Calculated properties

Q: What does r2SCAN meta-GGA give for the monoclinic NaMoSbO5 (1 0 0) surface in P21/c, monoclinic (Sb termination above O, from the bulk band edges)?
A: The surface ionization energy is 5.79 eV.

Task: estimate the r2SCAN+rVV10 result for the cubic K2GeF6 (1 1 1) surface (14.2 Å film).
Answer: surface ionization energy 8.60 eV